Task: estimate the the Bethe-Salpeter equation (on r2SCAN's bands) result for NaCaSnBrCl4 (Cm).
Answer: lowest singlet exciton binding energy from the Bethe–Salpeter equation 0.755 eV, splitting between the lowest singlet and the lowest bright exciton 0.000 meV, energy of the first non-dark singlet exciton relative to the lowest singlet 0.000 meV, total oscillator strength of the lowest bright exciton 4.16 per nm³, lowest bright exciton oscillator strength for optimally polarised light 12.5 per nm³ and energy of the lowest singlet exciton relative to the lowest triplet 250.6 meV

Q: What does the Bethe-Salpeter equation (on r2SCAN's bands) give for monoclinic SiO(SeO<sub>3</sub>) (No. 12)?
A: The lowest singlet exciton binding energy from the Bethe–Salpeter equation is 2.159 eV, the energy of the lowest singlet exciton relative to the lowest triplet is 749.1 meV, the lowest bright exciton oscillator strength for optimally polarised light is 2.3 per nm³, the total oscillator strength of the lowest bright exciton is 0.76 per nm³, the energy of the first non-dark singlet exciton relative to the lowest singlet is 91 meV and the splitting between the lowest singlet and the lowest bright exciton is 91 meV.

Task: estimate the the Bethe-Salpeter equation (on r2SCAN's bands) result for trigonal SrBi<sub>2</sub>O<sub>6</sub> (No. 162) (gap: HSE06).
Answer: lowest singlet exciton binding energy from the Bethe–Salpeter equation 0.519 eV, splitting between the lowest singlet and the lowest bright exciton 71 meV, energy of the first non-dark singlet exciton relative to the lowest singlet 71 meV, total oscillator strength of the lowest bright exciton 0.83 per nm³, lowest bright exciton oscillator strength for optimally polarised light 1.2 per nm³ and energy of the lowest singlet exciton relative to the lowest triplet 260.5 meV